Calculated properties

| Compound | Space group | expt. | Functional | Vibrational entropy at 50 K [J/(mol K)] | Vibrational entropy at 100 K [J/(mol K)] | Vibrational entropy at 200 K [J/(mol K)] | Vibrational entropy at 298 K [J/(mol K)] | Vibrational entropy at 600 K [J/(mol K)] | Vibrational entropy at 1000 K [J/(mol K)] |
|---|---|---|---|---|---|---|---|---|---|
| IrS2 | Pnma | standard entropy = 14.7 cal/(mol K) (298 K) | r2SCAN | 3.6 | 15.6 | 44.1 | 67.5 | 115.5 | 152.7 |
| C2H6NiO6 | P21/c | - | r2SCAN+U+rVV10 | 15 | 52 | 134 | 198 | 352 | 495 |